First-principles data

Within PBEsol+DMFT, Ta3Pd2 (space group I4/mmm) is found to have a γel of 9.255 mJ/(mol K²). Within PBEsol+DMFT, the (10-10) surface plane of MgVN2 (space group R-3m) (film thickness 6.7 Å) is found to have a γel of 11.596 mJ/(mol K²). VW2Se4Te2 (space group P3m1) was studied in PBEsol+DMFT, where its γel equals 25.425 mJ/(mol K²). Within PBEsol+DMFT, RhIr8 (space group I4/mmm) is found to have a γel of 20.673 mJ/(mol K²). Co2AgAl3 (space group P4/mmm) was studied in PBEsol+DMFT, where its γel equals 10.572 mJ/(mol K²). Within PBEsol+DMFT, W3VCN (space group Imm2) (biaxial ε∥ = -1.5%, (010) plane) is found to have a γel of 5.802 mJ/(mol K²). WCoNi2Ge2 (space group P4mm) (cell parameters taken from WPdNi2Ge2) was studied in PBEsol+DMFT, where its γel equals 32.544 mJ/(mol K²). TiWMoAl (space group F-43m) was studied in PBEsol+DMFT, where its γel equals 11.576 mJ/(mol K²).